compound & space group & functional & result \\
\hline
Sc$_{3}$Sb$_{2}$P & Fddd, No. 70 & r²SCAN & average Bader charge of Sc 1.62 e; average Bader charge of Sb -1.52 e; average Bader charge of P -1.83 e \\
La3Ru2Si4 & C2/m & r²SCAN & average Bader charge of La 1.41 e; average Bader charge of Ru -1.18 e; average Bader charge of Si -0.47 e \\